Compound & Space group & Case & Functional & Formation energy [eV/atom] \\
\hline
Tl2Hf3Se4Br6 & P-3, trigonal & - & r²SCAN+rVV10 & -1.43 \\
BaReO3N & P41, tetragonal & - & DFT-HSE06 & -1.82 \\
intermetallic LiPtGaAl & F-43m, cubic & - & DFT-PBEsol & -0.73 \\
cadmium zirconium nitride (CdZrN2) & R-3m, rhombohedral & - & DFT-r2SCAN & -0.91 \\
sodium cadmium chloride (Na3Cd2Cl7) & R-3m, rhombohedral & - & HSE06+D3 & -1.62 \\
mercury zinc chromium chloride (HgZnCrCl4) & I-4, tetragonal & - & r²SCAN+U & -1.10 \\
Cr2OF5 & C2 & - & r²SCAN+U+rVV10 & -2.74 \\
cadmium indium selenide (CdIn2Se4) & I-42m, tetragonal & - & r²SCAN+rVV10 & -0.71 \\
manganese thorium selenide (MnThSe3) & Cmcm, orthorhombic & - & DFT-r2SCAN & -1.59 \\
intermetallic ZrNb6 & I4/mmm, tetragonal & - & DFT-r2SCAN & 0.04 \\
sodium strontium lanthanum telluride (NaSr2LaTe4) & P4/nmm, tetragonal & - & DFT-r2SCAN & -1.81 \\
intermetallic Y3RhAl5 & P-62m, hexagonal & - & DFT-r2SCAN & -0.71 \\
intermetallic ScNb7 & P4/mmm, tetragonal & ISPIN = 1 & DFT-r2SCAN & 0.08 \\
Ti2AlC MAX phase & - & - & DFT-PBEsol & -0.77 \\
iron nickel boride (FeNiB2) & Pmc21, orthorhombic & - & DFT-PBEsol & -0.41 \\
CdAlCl4 & C2/m & - & r²SCAN+rVV10 & -1.55 \\